First-principles data

Ga8As7P [F-43m] | r2SCAN | hole polaron binding energy (Fröhlich model) 6 meV | electron polaron binding energy (Fröhlich model) 2 meV
NbTe4 (niobium tetratelluride) [P4/mcc] | r2SCAN+rVV10 | reflectance at 450 nm 44 % | reflectance at 550 nm 43 % | reflectance at 633 nm 43 % | reflectance at 650 nm 43 %
AgBi(SeO4)2 [I-4] | r2SCAN | ordinary index of refraction n_o (E ⊥ c) 2.157 | index of refraction for c-polarized light 2.121
Mn3FeCo4 [P4/mmm] | PBEsol | majority-spin plasma energy 3.8 eV | Fermi-level DOS of majority-spin electrons 0.62 per eV per atom | EPC constant λ (majority spin) 0.27 | λ_tr (majority spin) 0.28 | minority-spin plasma energy 1.9 eV | minority-spin density of states at the Fermi level 0.093 per eV per atom
amorphous Zn–In–Si–O (35.6 at.% Zn, 6 at.% In, 4.6 at.% Si and 53.8 at.% O) | r2SCAN+rVV10 (remark: a learned potential made the glass; this method failed its lab check; its conductivities tend to be low) | κ_AF(100 K) 0.437 W/(m·K) | κ_AF(150 K) 0.549 W/(m·K) | κ_AF(200 K) 0.623 W/(m·K) | κ_AF(250 K) 0.672 W/(m·K) | κ_AF(400 K) 0.746 W/(m·K) | κ_AF(500 K) 0.768 W/(m·K)
MgSc4O [C2/c], Vac_O[0], O-rich | r2SCAN | E_form 6.4 eV
Bi2RhCa2 [C2/m] | r2SCAN+rVV10 | interband ε_2 at 3 eV 9.2 | interband ε_2 at 5 eV 6.6
HgTl4F4 [I4/m] | r2SCAN+rVV10 | m_h (∥ ab) 0.87 m_0 | effective mass of holes in the c direction 0.95 m_0
alpha-lithium orthoborate | r2SCAN | constant-volume specific heat capacity at 298 K 1.39 J/g·K
PdCuO2 [Pmna], T = 600 K | r2SCAN | intragranular κ_lat along the a axis (grain size 100 nm) 14 W/(m·K) | grain-interior phonon thermal conductivity parallel to b at 100 nm grain size 14 W/(m·K) | c-axis lattice thermal conductivity of a single 100 nm grain 16 W/(m·K)
monazite-type samarium phosphate | r2SCANh (remark: of the electrons alone, at long wavelengths) | index of refraction (n) 1.79 | linear birefringence 0.0643
(011) AlHgCuTe3 surface [C222] | r2SCAN+rVV10 | specific surface energy 0.4 J/m²
LuMgPb [I4/mmm] | r2SCAN | twice the first moment of the Eliashberg function α²F(ω) in r2SCAN 40 meV² | ω_ln 11.5 meV
Ag3NSeO3 [R3c] | r2SCAN | Raman shift of the strongest line 734 cm⁻¹ | area % of the strongest Raman peak 31 | differential Raman cross section per unit volume of the strongest line 1600 ×10⁻⁹ per cm per sr | Raman efficiency summed over all modes 5100 ×10⁻⁹ per cm per sr | average electronic permittivity ε_el 5.13
Mg5CrS6 [C2/m], (131) surface, ending in Mg5CrS6 over Mg5CrS6, from the bulk band edges | HSE06 | E_vac − E_CBM 2.4 eV
Ru5Sc4Y [P4/mmm] | r2SCAN | DOS(E_F) 0.78 per eV per atom
LiAl(PO4)(OH) [P-1], electrons | HSE06 + spin-orbit coupling | thermopower S with 1e+18 carriers/cm³ at 300 K -406 μV K⁻¹ | thermopower S with 1e+19 carriers/cm³ at 300 K -215 μV K⁻¹ | thermopower S with 1e+20 carriers/cm³ at 300 K -69 μV K⁻¹
BaMoO6Se [P2_1/c] | HSE06 | electronic dielectric constant 3.57 | index of refraction (n) 1.89 | linear birefringence 0.151 | below-gap reflectance 0.095 | optical polarizability 14.8 Å³ per formula unit
Cs2MgH4 [I4/mmm] | AM05 | calculated E_g 2.9 eV
Al5PtRh4 [P4/mmm] | BLYP | density of states within about 0.4 eV of the Fermi energy 0.323 states/eV per atom
Fe2TaTi [P4/mmm] | r2SCAN | site-resolved magnetic moment (Ti) -0.68 μB | site-resolved magnetic moment (Ta) -0.39 μB | site-resolved magnetic moment (Fe) 1.44 μB
L12 Mn3Ir [Pm-3m] | r2SCAN | log-log slope of magnetic moment versus volume 0.74 | modulus of hydrostatic compression 142 GPa
BaHg2TcF8 [P-1] | r2SCAN shifted to the HSE06 gap | n_∞ 1.65 | electronic dielectric constant 2.74 | real part of the complex refractive index at 589 nm 1.68 | Δn (long-wavelength limit) 0.192 | Δn(589 nm) 0.215 | Abbe number 36
ZnAu4Ba7 [Cm] | r2SCAN | ρλ along the worst axis 50.9 ×10⁻¹⁶ Ω m² | degree of transport spin polarisation -1 %